Computed values

| crystal | symmetry | system | theory | result |
|---|---|---|---|---|
| O2 Pt1 | P6<sub>3</sub>mc | native platinum interstitial (Pt<sub>i</sub>) | HSE06 hybrid DFT | (+3/+2) thermodynamic transition level above the valence band edge 0.60 eV; (+3/+2) thermodynamic transition level below the conduction band edge 2.44 eV; (+2/+1) thermodynamic transition level above the valence band edge 1.02 eV; (+2/+1) thermodynamic transition level below the conduction band edge 2.03 eV; (+1/0) thermodynamic transition level above the valence band edge 1.82 eV; (+1/0) thermodynamic transition level below the conduction band edge 1.22 eV |
| AgCd2GaSe4 | I-42m | Ag vacancy | r2SCAN+rVV10 with HSE06 band edges | (0/−1) thermodynamic transition level above the valence band edge 0.07 eV; (0/−1) thermodynamic transition level below the conduction band edge 1.38 eV |
| wurtzite AlN | - | sulfur at the nitrogen position complexed with boron at the aluminum position (SN–BAl) | PBE0 | (+1/−1) thermodynamic transition level above the valence band edge 5.50 eV |
| BaHgSe2 | Pmc21 | interstitial H | HSE06 hybrid DFT | (+1/−1) thermodynamic transition level above the valence band edge 1.30 eV; (+1/−1) thermodynamic transition level below the conduction band edge 0.27 eV |